| compound | symmetry | theory | result |
|---|---|---|---|
| monoclinic ZnCdHgSe2Te | No. 8 | DFT-PBEsol | unit cell volume (24 atoms) 674.6 Å³ |
| orthorhombic Ba2Sb2Te5 | No. 18 | DFT-r2SCAN | unit cell volume (36 atoms) 1366 Å³ |
| orthorhombic ordered Sn0.25Ge0.125Si0.625 | No. 25 | DFT-HSE06 | unit cell volume (8 atoms) 189.4 Å³; volume per atom 23.68 Å³ |
| rhombohedral aluminium trichloride | No. 148 | rVV10 | unit cell volume (hexagonal axes, 24 atoms) 536.7 Å³; volume per atom 22.36 Å³ |
| hexagonal Sc9B | No. 182 | DFT-r2SCAN | unit cell volume 472.0 Å³; number of atoms in the cell 20 |
| monoclinic Ca4Cd2As2BiSb | No. 8 | DFT-PBEsol | unit cell volume (Z = 2) 546.4 Å³ |
| orthorhombic In2GaBN4 | No. 38 | DFT-PBEsol | unit cell volume (16 atoms) 187.0 Å³ |
| SrCaTi2O6 | Fm-3m | rigid-ion Morse (force field) | unit cell volume (40 atoms) 469.7 Å³ |
| Sc4InN3 | P63/mmc | DFT-r2SCAN | unit cell volume (Z = 2) 227.0 Å³ |
| monoclinic CuCd2AlS4 | No. 8 | DFT-HSE06 | unit cell volume (Z = 2) 367.4 Å³ |
| AuCuSb2 | Amm2 | PET-OMat-S (machine-learned potential) | unit cell volume (8 atoms) 190.6 Å³ |
| orthorhombic Mg3HfTi2Ir3Al3 | No. 44 | DFT-PBEsol | unit cell volume 367.0 Å³; number of formula units Z 2 |
| trigonal Cd3PbSeTe3 | No. 156 | DFT-PBEsol | unit cell volume 280.8 Å³; number of formula units Z 1 |
| orthorhombic silicon(IV) selenide | No. 72 | PET-OMat-S+D3(BJ) (machine-learned potential) | unit cell volume (12 atoms) 324.9 Å³ |
| Mg3ZnPo4 | P-43m | r²SCAN+rVV10 | unit cell volume (8 atoms) 280.2 Å³ |
| tetragonal Ti10PtSb5 | No. 97 | DFT-r2SCAN | unit cell volume 580.8 Å³; number of atoms in the cell 32 |
| monoclinic MgHgZn8Se6Te4 | No. 5 | PET-OMat-S (machine-learned potential) | unit cell volume (40 atoms) 1079 Å³ |
| orthorhombic Fr3AuSn4 | No. 59 | DFT-r2SCAN | unit cell volume 730.9 Å³; number of atoms in the cell 16 |
| TaV | Cmmm | r²SCAN+rVV10 | unit cell volume 64.00 Å³; number of formula units Z 2; volume per atom 16.00 Å³ |
| CuY3N | Pm-3m | PET-MAD-S 1.6 (machine-learned potential) | unit cell volume (Z = 1) 106.2 Å³ |
| trigonal HfZr4MoN6 | No. 156 | DFT-r2SCAN | unit cell volume 139.3 Å³; number of formula units Z 1 |
| rhombohedral Cd3BeS3Se | No. 160 | SevenNet-0 (machine-learned potential) | unit cell volume (hexagonal axes, 24 atoms) 563.3 Å³ |
| rhombohedral Li2CdZnP2 | No. 160 | DFT-r2SCAN | unit cell volume (hexagonal axes) 309.1 Å³; number of formula units Z 3; volume per atom 17.17 Å³ |
| FrKNaP | P-3m1 | DFT-PBEsol | unit cell volume 298.3 Å³; number of atoms in the cell 8 |
| rhombohedral strontium metasilicate | No. 166 | SevenNet-l3i5+D3(BJ) (machine-learned potential) | unit cell volume (hexagonal axes, 45 atoms) 477.8 Å³ |
| tetragonal BaIrSi3 | No. 107 | DFT-r2SCAN | unit cell volume (10 atoms) 193.9 Å³ |
| tetragonal Mg(ClO2)2·6H2O | No. 137 | r²SCAN+rVV10 | unit cell volume (Z = 2) 528.5 Å³ |
| Zn4SSe3 | Pmm2 | r²SCAN+rVV10 | unit cell volume (8 atoms) 173.1 Å³; volume per atom 21.63 Å³ |
| cubic Y3ScP4 | No. 221 | DFT-PBEsol | unit cell volume 168.6 Å³; number of atoms in the cell 8 |
| trigonal CaAcMgPI4 | No. 156 | DFT-r2SCAN | unit cell volume (Z = 1) 302.7 Å³; volume per atom 37.84 Å³ |
| tetragonal ZrPbO4 | No. 109 | DFT-HSE06 | unit cell volume 319.5 Å³; number of atoms in the cell 24 |
| orthorhombic NbMo | No. 35 | DFT (LDA) | unit cell volume (12 atoms) 191.7 Å³ |